1. NbAuB (P-62m): PBEsol+DMFT electronic specific heat coefficient 8.082 mJ/(mol K²)
2. CaMnFeC2 (Fdd2): PBEsol+DMFT electronic specific heat coefficient 10.775 mJ/(mol K²)
3. Ni3Zn3Ga (R-3m): PBEsol+DMFT electronic specific heat coefficient 6.132 mJ/(mol K²)
4. Ta3Ti2W (Cmmm): PBEsol+DMFT electronic specific heat coefficient 19.086 mJ/(mol K²)
5. Hf2TiS2Se4 (P3m1), -1.5% isotropic strain within the (0001) plane: PBEsol+DMFT electronic specific heat coefficient 1.881 mJ/(mol K²)
6. SrNi2B2N (I4/mmm): PBEsol+DMFT electronic specific heat coefficient 10.128 mJ/(mol K²)
7. TiTaW2 (F-43m): PBEsol+DMFT electronic specific heat coefficient 11.168 mJ/(mol K²)
8. Ta3W2V (P4/mmm): PBEsol+DMFT electronic specific heat coefficient 17.298 mJ/(mol K²)